First-principles data

r2SCAN run on sodium yttrium bromide (space group P21/c) finished: net magnetic moment = 0.00 μB per formula unit
PBE run on HgMnSeTe (space group P3m1) (remark: another spin order may be lower) finished: net magnetic moment = 4.99 μB per formula unit
r2SCAN run on ScGe3N5 (space group I4/m) finished: net magnetic moment = 0.00 μB per formula unit
r2SCAN run on CaHfGeO5 (space group C2/c) finished: net magnetic moment = 0.00 μB per formula unit
r2SCAN run on CuSbS (space group Pnma) finished: net magnetic moment = 0.00 μB per formula unit
r2SCAN run on Sr2Ca6La (space group P-6m2) finished: net magnetic moment = 0.00 μB per formula unit
r2SCAN run on CsZr3F13 (space group P63mc) finished: net magnetic moment = 0.00 μB per formula unit
r2SCAN+U run on Ba2MgTiO5 (space group Ima2) finished: net magnetic moment = 0.00 μB per formula unit
PBE run on SrSn (space group Cmcm) finished: net magnetic moment = 0.00 μB per formula unit
r2SCAN run on CoGa3 (space group P42/mnm) finished: net magnetic moment = 0.00 μB per formula unit
HSE06 run on K3Lu5O9 (space group P-31m) finished: net magnetic moment = 0.00 μB per formula unit
r2SCAN run on Sr2VSi2O8 (space group P4bm) (remark: other calculations of this phase find no net moment) finished: net magnetic moment = 1.00 μB per formula unit